Calculated properties

GGA-PBEsol gives AlZrHf5As2 (space group Amm2) a cell volume V (Z = 2) of 345.0 Å³.
r2SCAN meta-GGA predicts that Rb3PO4 (space group Pnma) has a cell volume V (Z = 4) of 609.9 Å³.